Q: What does rVV10 give for monoclinic NbPtS3Se (Pm, monoclinic)?
A: The electronic density of states near the Fermi level (within about 0.4 eV) is 0.427 states/eV per atom.

Task: estimate the WC result for substitutional platinum on the iridium site in A15 V3Ir (12.5% Pt).
Answer: electronic density of states near the Fermi level (within about 0.4 eV) 0.883 states/eV per atom

Q: What does r²SCAN give for monoclinic FePt2Ni8 (C2/m, monoclinic)?
A: The electronic density of states near the Fermi level (within about 0.4 eV) is 0.899 states/eV per atom, the near-EF spin polarization is -64.92 % and the maximum site-projected spin moment is 3.203 μB.

Q: What does MVS give for rhombohedral Sc3CrHf3N8 (R-3m, rhombohedral)?
A: The electronic density of states near the Fermi level (within about 0.4 eV) is 0.234 states/eV per atom, the near-EF spin polarization is 69.85 % and the maximum site-projected spin moment is 2.551 μB.

Task: estimate the HSE result for a sheet of ZrCl.
Answer: electronic density of states near the Fermi level (within about 0.4 eV) 0.391 states/eV per atom

Q: What does HSE give for CaYPd4Si2P2 (P4mm) (1 + 1 superlattice)?
A: The electronic density of states near the Fermi level (within about 0.4 eV) is 0.303 states/eV per atom.

Task: estimate the TASK result for Ni2TeSe3S3 (P-31m) (2 + 2 superlattice).
Answer: electronic density of states near the Fermi level (within about 0.4 eV) 0.566 states/eV per atom

Task: estimate the r²SCAN+SOC result for Ga substituting for Si in Ti2RhSi2 (P4/mbm) (1 in 12).
Answer: electronic density of states near the Fermi level (within about 0.4 eV) 0.515 states/eV per atom

Q: What does BEEF-vdW give for tetragonal Au5Ag4Al (P4/mmm, tetragonal)?
A: The electronic density of states near the Fermi level (within about 0.4 eV) is 0.270 states/eV per atom.

Q: What does r²SCAN give for substitutional zinc on the arsenic site (7-fold site) in orthorhombic Sc3As2 (Pnma, orthorhombic) (1 in 16)?
A: The electronic density of states near the Fermi level (within about 0.4 eV) is 0.752 states/eV per atom.

Task: estimate the LDA+SOC result for rhombohedral Sn3Si4Ge7 (R3m, rhombohedral).
Answer: electronic density of states near the Fermi level (within about 0.4 eV) 0.102 states/eV per atom

Q: What does GGA-PBEsol give for rhombohedral BaRhPd2Ga4 (R-3m, rhombohedral)?
A: The electronic density of states near the Fermi level (within about 0.4 eV) is 0.436 states/eV per atom.

Task: estimate the r²SCAN+SOC result for rhombohedral Ti7TaC4 (R3m, rhombohedral).
Answer: electronic density of states near the Fermi level (within about 0.4 eV) 0.538 states/eV per atom

Task: estimate the GGA-PBEsol result for substitutional sulfur on the nitrogen site (site 2 of 6) in monoclinic Hf6ZrCN6 (Cm, monoclinic) (1 in 18).
Answer: electronic density of states near the Fermi level (within about 0.4 eV) 0.285 states/eV per atom

Task: estimate the GGA-PBEsol result for a neutral tantalum monovacancy (next to 3 C and 3 N) in hexagonal Ta5C2N3 (P-6m2, hexagonal) (40-atom cell).
Answer: electronic density of states near the Fermi level (within about 0.4 eV) 0.397 states/eV per atom

Q: What does LDA give for rhombohedral Sn3STe5 (R3, rhombohedral)?
A: The electronic density of states near the Fermi level (within about 0.4 eV) is 0.604 states/eV per atom.

Task: estimate the rev-vdW-DF2 result for SnPbC2 (P3m1).
Answer: electronic density of states near the Fermi level (within about 0.4 eV) 0.176 states/eV per atom

Q: What does optB86b-vdW give for monoclinic Fe2CoMn3 (P2/m, monoclinic) (-1% biaxial strain in the (010) plane)?
A: The electronic density of states near the Fermi level (within about 0.4 eV) is 1.300 states/eV per atom and the maximum site-projected spin moment is 1.104 μB.

Task: estimate the GGA-PBEsol result for V3C (Pnma).
Answer: electronic density of states near the Fermi level (within about 0.4 eV) 0.803 states/eV per atom, isotropic shear modulus μ (Hill approximation) 89.71 GPa, E_VRH 240.4 GPa, νH 0.340, vL (polycrystal) 7.597 km/s and speed of sound (shear waves, polycrystal) 3.740 km/s

Task: estimate the N12 result for tetragonal HfTaMnAu9 (I4/mmm, tetragonal).
Answer: electronic density of states near the Fermi level (within about 0.4 eV) 1.051 states/eV per atom, near-EF spin polarization -21.11 % and maximum site-projected spin moment 3.977 μB

Q: What does GGA-PBEsol give for cubic Sr8RuIr3 (Pm-3m, cubic) (-1% uniaxial strain along [111])?
A: The electronic density of states near the Fermi level (within about 0.4 eV) is 0.722 states/eV per atom, the E_strained − E_unstrained is 0.195 meV per atom and the σ (uniaxial, tension positive) is -0.225 GPa.

Q: What does HSE give for trigonal ordered Hf0.5Ti1.5NbN3 (P312, trigonal) (on the lattice of HfNb2Mo3N6)?
A: The electronic density of states near the Fermi level (within about 0.4 eV) is 0.393 states/eV per atom.

Task: estimate the r²SCAN+D4 result for Mg4ZnCd3In4 (P-43m).
Answer: electronic density of states near the Fermi level (within about 0.4 eV) 0.344 states/eV per atom and excess enthalpy over a mechanical mixture of F-43m MgZnIn and F-43m MgCdIn -1.638 meV per atom

Q: What does BLYP give for monoclinic IrCu11 (C2/m, monoclinic)?
A: The electronic density of states near the Fermi level (within about 0.4 eV) is 0.386 states/eV per atom.